Simulation summary

r2SCAN+rVV10 predicts that C<sub>28</sub>H<sub>26</sub>N<sub>4</sub>O<sub>8</sub> in P-1, No. 2 has a hole mass (at 21° from [110]) of 11 m_e, a hole mass (at 24° from [1−10]) of 28 m_e and a hole mass (at 10° from [101]) of 48 m_e. r2SCAN+rVV10 predicts that C<sub>14</sub>H<sub>16</sub>N<sub>2</sub>OPd in P-1, No. 2 has a hole mass (at 16° from [10−1]) of 42 m_e. r2SCAN+rVV10 gives AgVBr<sub>6</sub> in R-3, No. 148 a hole mass (in the ab plane) of 1.5 m_e and a hole mass (along c) of 1.5 m_e. r2SCAN+U gives FePtInO<sub>6</sub> in P4<sub>2</sub>nm, No. 102 a hole mass (in the ab plane) of 3.7 m_e and a hole mass (along c) of 4.1 m_e.